Calculated properties

At the r²SCAN + SOC level, Cr2C in P-3m1, No. 164 shows an orbital moments (spins along [0.50 1 0.03], Cr) of -0.007 μB. According to DFT-HSE06, F substituting for N (site 1 of 2) in Ti4CN3 in Cmmm (16.7% F) has a density of states within about 0.4 eV of the Fermi level of 0.240 states/eV per atom. According to r²SCAN+rVV10, ordered Hf0.2Ti0.8Te2 in C2/m, No. 12 has a formation energy of -0.9 eV/atom. At the DFT-r2SCAN level, Y2MgZrO6 in P21/c shows an elastic constant (C11) of 286 GPa, an elastic constant (C12) of 116 GPa, an elastic constant (C13) of 100 GPa, an elastic constant (C22) of 323 GPa, an elastic constant (C23) of 120 GPa and an elastic constant (C33) of 186 GPa. According to DFT-r2SCAN, Fe4Co in I4/mmm, No. 139 has a log moment slope with log volume of 0.44 and a hydrostatic bulk modulus of 192 GPa. At the DFT-r2SCAN level, ZnAs2 in P21/c, No. 14 shows a Frohlich mass (hole) of 0.40 m_e and a Frohlich mass (electron) of 0.15 m_e. At the PET-MAD-S 1.6+D3(BJ) (machine-learned potential) level, CuAu-type CuInS2 ((001)-plane biaxial strain: +0.5%) shows an energy relative to the unstrained cell of 0.221 meV/atom and a mean in-plane stress, positive in tension of 0.336 GPa. According to DFT-r2SCAN, Mg5CuAg4 in P4/mmm has a bulk modulus of 72 GPa. According to DFT-r2SCAN, Ba2PdPt in P21/m has an interband ε2 (0.5 eV) of 27, an interband ε2 (0.75 eV) of 22, an interband ε2 (1 eV) of 21, an interband ε2 (1.25 eV) of 20, an interband ε2 (1.5 eV) of 16 and an interband ε2 (2 eV) of 11. At the r²SCAN+rVV10 level, MgAl4As4Te in Cmc21, No. 36 shows a formation energy of -0.6 eV/atom. According to DFT-r2SCAN, Sr2Sb2O7 in Imma has a shear modulus of 88.9 GPa, a Young's modulus of 222 GPa, a Poisson ratio of 0.25, a density of 5.87 g/cm³, a hydrostatic bulk modulus of 149 GPa and a universal anisotropy index of 0.15. At the r²SCAN+U+rVV10 level, Cs3Cu2MnBr9 in P-3m1, No. 164 shows a magnetic moment of 0.2 μB/atom.